{"formula": "C26H34N2O4", "sg": "P1, no. 1", "xc": "r2SCAN+rVV10", "distance to the next valence band [eV]": 0.01}
{"formula": "Li16Nb2ON8", "sg": "R-3, no. 148", "xc": "r²SCAN", "distance to the next valence band [eV]": 0.00}
{"formula": "KTlCu2Br4", "sg": "I222, no. 23", "xc": "r2SCAN+rVV10", "distance to the next valence band [eV]": 0.38}
{"formula": "C9H9NO4", "sg": "P-1, no. 2", "xc": "r2SCAN+rVV10", "distance to the next valence band [eV]": 0.20}
{"formula": "brannerite-type MgV2O6", "sg": "C2/m", "xc": "r²SCAN", "distance to the next valence band [eV]": 0.15}
{"formula": "Hg2SBrCl", "sg": "C2/m, no. 12", "xc": "r2SCAN+rVV10", "distance to the next valence band [eV]": 0.00}
{"formula": "TmAgTe2", "sg": "P-3m1", "xc": "r2SCAN+rVV10", "distance to the next valence band [eV]": 0.00}
{"formula": "NaGaTeSe", "sg": "Cc", "xc": "r2SCAN+rVV10", "distance to the next valence band [eV]": 0.37}
{"formula": "NaNb13O33", "sg": "C2/m", "xc": "r²SCAN", "distance to the next valence band [eV]": 0.29}
{"formula": "Li5AlO4", "sg": "Pbca, no. 61", "xc": "r²SCAN", "distance to the next valence band [eV]": 0.00}
{"formula": "C12H15BrN2O2", "sg": "P21/m, no. 11", "xc": "r2SCAN+rVV10", "distance to the next valence band [eV]": 0.12}
{"formula": "C14H6K2O18Tb2", "sg": "P-1", "xc": "r2SCAN+rVV10", "distance to the next valence band [eV]": 0.13}